tetragonal CaTi₂Ir₂ in I4/mmm
functional: PBEsol+DMFT
electronic specific heat coefficient: 11.255 mJ/(mol K²)

orthorhombic NiIrPt₂ in Cmmm
functional: DFT (r2SCAN)
energy above hull (E_hull): 46 meV per atom
cohesive energy (E_coh): 5.83 eV atom⁻¹
N(EF): 0.75 per eV per atom
Sommerfeld constant without mass enhancement: 7.04 mJ/(mol K²)
crystallographic density Dx: 18.89 g cm⁻³
formation energy with SOC: -0.045 eV atom⁻¹

orthorhombic IrMoO₅ in Amm2, 2 GPa
functional: PBEsol+DMFT
electronic specific heat coefficient: 4.487 mJ/(mol K²)

BaZnO2 in Cmcm
functional: DFT (r2SCAN)
vibrational contribution to the entropy at 50 K: 10.4 J/(mol K)
vibrational contribution to the entropy at 100 K: 34.4 J/(mol K)
vibrational contribution to the entropy at 200 K: 77.6 J/(mol K)
vibrational contribution to the entropy at 298 K: 110.4 J/(mol K)
vibrational contribution to the entropy at 600 K: 174.8 J/(mol K)
vibrational contribution to the entropy at 1000 K: 224.4 J/(mol K)

monoclinic Ca₄RhPd in C2/c
functional: DFT (r2SCAN)
energy above hull (E_hull): 0.0 meV per atom
cohesive energy (E_coh): 3.43 eV atom⁻¹
N(EF): 0.45 per eV per atom
Sommerfeld constant without mass enhancement: 6.36 mJ/(mol K²)
crystallographic density Dx: 3.72 g cm⁻³

monoclinic Ba₂PbPaS₆ in P2₁/c
functional: r2SCAN+rVV10
energy above hull (E_hull): 53 meV per atom
cohesive energy (E_coh): 5.04 eV atom⁻¹
N(EF): 0.42 per eV per atom
Sommerfeld constant without mass enhancement: 9.9 mJ/(mol K²)
crystallographic density Dx: 5.38 g cm⁻³
formation energy with SOC: -1.739 eV atom⁻¹

cubic TiCoCuSn in F4̄3m
functional: DFT-PBEsol
lowest optical-branch frequency at the BZ center (negative for an imaginary mode): 130.4 cm-1
average linear CTE at 300 K: 13.18 ppm/K
macroscopic Grüneisen parameter at 300 K: 2.370
isobaric heat capacity at 300 K: 96.64 J/(mol K)
entropy at 298.15 K: 137.56 J/(mol K)

Fe2PtO in C2
functional: DFT (r2SCAN)
energy above hull (E_hull): 380 meV per atom
cohesive energy (E_coh): 4.98 eV atom⁻¹
N(EF): 0.30 per eV per atom
Sommerfeld constant without mass enhancement: 2.84 mJ/(mol K²)
crystallographic density Dx: 9.85 g cm⁻³
formation energy with SOC: -0.501 eV atom⁻¹

monoclinic Cu₂MgIn₂S₅ in Cm
functional: DFT (r2SCAN)
heat capacity at constant volume (50 K): 71 J/(mol K)
heat capacity at constant volume (100 K): 136 J/(mol K)
heat capacity at constant volume (200 K): 204 J/(mol K)
heat capacity at constant volume (298 K): 227 J/(mol K)
heat capacity at constant volume (600 K): 243 J/(mol K)
heat capacity at constant volume (1000 K): 247 J/(mol K)

cubic MgAg₂In in Fm3̄m
functional: DFT (r2SCAN)
heat capacity at constant volume (50 K): 48.4 J/(mol K)
heat capacity at constant volume (100 K): 77.6 J/(mol K)
heat capacity at constant volume (200 K): 92.8 J/(mol K)
heat capacity at constant volume (298 K): 96.4 J/(mol K)
heat capacity at constant volume (600 K): 98.8 J/(mol K)
heat capacity at constant volume (1000 K): 99.6 J/(mol K)

hexagonal Sc₃CuAl₃Si₂ in P6̄2m
functional: DFT (r2SCAN)
energy above hull (E_hull): 0.0 meV per atom
cohesive energy (E_coh): 4.67 eV atom⁻¹
N(EF): 0.44 per eV per atom
Sommerfeld constant without mass enhancement: 9.27 mJ/(mol K²)
crystallographic density Dx: 3.70 g cm⁻³

orthorhombic Li₄Ca(BO₃)₂ in Pnnm
functional: DFT (r2SCAN)
heat capacity at constant volume (50 K): 18 J/(mol K)
heat capacity at constant volume (100 K): 69 J/(mol K)
heat capacity at constant volume (200 K): 157 J/(mol K)
heat capacity at constant volume (298 K): 211 J/(mol K)
heat capacity at constant volume (600 K): 280 J/(mol K)
heat capacity at constant volume (1000 K): 306 J/(mol K)

CaPbSSe in R3m
functional: DFT-PBEsol
lowest optical-branch frequency at the BZ center (negative for an imaginary mode): 69.30 cm-1
average linear CTE at 300 K: 15.67 ppm/K
basal-plane linear expansion coefficient α⊥ at 300 K: 16.93 ppm/K
CTE ∥ c at 300 K: 13.14 ppm/K
macroscopic Grüneisen parameter at 300 K: 1.700
isobaric heat capacity at 300 K: 98.12 J/(mol K)

hexagonal RuCo₇ in P6̄m2
functional: PBEsol+DMFT
electronic specific heat coefficient: 95.44 mJ/(mol K²)

hexagonal LaNiCu₄ in P6̄m2
functional: DFT (r2SCAN)
dimensionless electron–phonon coupling (EPC) strength λ: 0.28
share of the total EPC constant due to the three lowest-frequency phonon branches: 35 %
critical temperature for superconductivity: 0.00 K
superconducting critical temperature Tc (anisotropic calculation): 0.00 K
electronic heat capacity coefficient renormalised by electron-phonon coupling: 8.1 mJ/(K² mol of formula units)
Fermi-level density of states g(EF) summed over spin: 0.45 per eV per atom
experiment: LaNiCu4 (Haucke compound, P6/mmm): Sommerfeld coefficient 10.08 mJ/(mol K²) (polycrystal, low-temperature calorimetry)

tetragonal ordered FeSi₀.₅Ge₀.₅ in P4/mmm
functional: PBEsol+DMFT
electronic specific heat coefficient: 1.132 mJ/(mol K²)

tetragonal BaMg₂AgZn in I4mm
functional: DFT (r2SCAN)
energy above hull (E_hull): 27 meV per atom
cohesive energy (E_coh): 2.14 eV atom⁻¹
N(EF): 0.69 per eV per atom
Sommerfeld constant without mass enhancement: 8.10 mJ/(mol K²)
crystallographic density Dx: 4.54 g cm⁻³

monoclinic Co₃CuNi₄ in P2/m
functional: PBEsol+DMFT
electronic specific heat coefficient: 163.12 mJ/(mol K²)

hexagonal ZrI₂ in P6₃/mmc
functional: a learned potential, harmonic, on a structure that the potential relaxed and DFT didn't
first phononic band gap edge ratio from a machine-learned interatomic potential (upper/lower, 1 when there is no gap): 1.33
zero-point vibrational energy (ZPVE) from a machine-learning interatomic potential: 25.1 meV per atom
vibrational entropy at 298 K from a machine-learning potential: 116.1 J/(mol K)

Pd3Zn2Si in Cmmm
functional: DFT (r2SCAN)
energy above hull (E_hull): 50 meV per atom
cohesive energy (E_coh): 3.84 eV atom⁻¹
N(EF): 0.34 per eV per atom
Sommerfeld constant without mass enhancement: 4.80 mJ/(mol K²)
crystallographic density Dx: 9.54 g cm⁻³

YSc5In3 in P63/mcm
functional: DFT (r2SCAN)
energy above hull (E_hull): 19 meV per atom
cohesive energy (E_coh): 3.96 eV atom⁻¹
N(EF): 0.89 per eV per atom
Sommerfeld constant without mass enhancement: 18.90 mJ/(mol K²)
crystallographic density Dx: 5.07 g cm⁻³

β-K2SO4-type Ba₂SiO₄
functional: r2SCAN, quasi-harmonic to first order, at constant pressure, with the electrons' part, if any
CP (r²SCAN, T = 300 K): 137.2 J/(mol K)
experiment: heat capacity 134.9 J/(mol K) (298 K)

monoclinic ordered Mg₀.₇₅Zn₀.₂₅O in Cm
functional: DFT (r2SCAN)
equilibrium volume at 300 K: 11.92 Å³/atom
crystal density (300 K): 3.52 g cm⁻³
bulk modulus without zero-point or thermal effects: 128 GPa
bulk modulus B at 0 K: 124 GPa
bulk modulus B at 300 K: 123 GPa
Cp at 300 K: 37.4 J/(mol K)

double perovskite La₂NiTiO₆
functional: r2SCAN+U
heat capacity at constant volume (50 K): 33 J/(mol K)
heat capacity at constant volume (100 K): 87 J/(mol K)
heat capacity at constant volume (200 K): 164 J/(mol K)
heat capacity at constant volume (298 K): 201 J/(mol K)
heat capacity at constant volume (600 K): 235 J/(mol K)
heat capacity at constant volume (1000 K): 244 J/(mol K)

Ti4RhN2 in Cmcm
functional: DFT (r2SCAN)
energy above hull (E_hull): 31 meV per atom
cohesive energy (E_coh): 6.22 eV atom⁻¹
N(EF): 0.41 per eV per atom
Sommerfeld constant without mass enhancement: 6.79 mJ/(mol K²)
crystallographic density Dx: 6.23 g cm⁻³

orthorhombic IrCo₃Ni in Imm2, biaxially strained by -1% in the (010) plane
functional: PBEsol+DMFT
electronic specific heat coefficient: 50.05 mJ/(mol K²)

tetragonal TbCoSi₃ in I4mm
functional: DFT (r2SCAN)
energy above hull (E_hull): 0.0 meV per atom
N(EF): 0.29 per eV per atom
Sommerfeld constant without mass enhancement: 3.45 mJ/(mol K²)
crystallographic density Dx: 6.48 g cm⁻³

Nb14S5 in Pnma
functional: DFT (r2SCAN)
heat capacity at constant volume (50 K): 82 J/(mol K)
heat capacity at constant volume (100 K): 245 J/(mol K)
heat capacity at constant volume (200 K): 386 J/(mol K)
heat capacity at constant volume (298 K): 429 J/(mol K)
heat capacity at constant volume (600 K): 462 J/(mol K)
heat capacity at constant volume (1000 K): 469 J/(mol K)

CrNi3Pt in C2/m
functional: DFT (r2SCAN)
energy above hull (E_hull): 104 meV per atom
cohesive energy (E_coh): 4.71 eV atom⁻¹
N(EF): 0.97 per eV per atom
Sommerfeld constant without mass enhancement: 11.40 mJ/(mol K²)
crystallographic density Dx: 11.6 g cm⁻³
formation energy with SOC: -0.085 eV atom⁻¹

LaNiGe in P63/mmc
functional: PBEsol+DMFT
electronic specific heat coefficient: 10.260 mJ/(mol K²)

cubic Ti₂VCo in Fm3̄m
functional: DFT (r2SCAN)
energy above hull (E_hull): 54 meV per atom
cohesive energy (E_coh): 4.85 eV atom⁻¹
N(EF): 0.79 per eV per atom
Sommerfeld constant without mass enhancement: 7.48 mJ/(mol K²)
crystallographic density Dx: 5.95 g cm⁻³

SbAs2 in C2/m
functional: r2SCAN+rVV10
energy above hull (E_hull): 91 meV per atom
cohesive energy (E_coh): 2.89 eV atom⁻¹
N(EF): 0.13 per eV per atom
Sommerfeld constant without mass enhancement: 0.93 mJ/(mol K²)
crystallographic density Dx: 5.51 g cm⁻³
formation energy with SOC: 0.083 eV atom⁻¹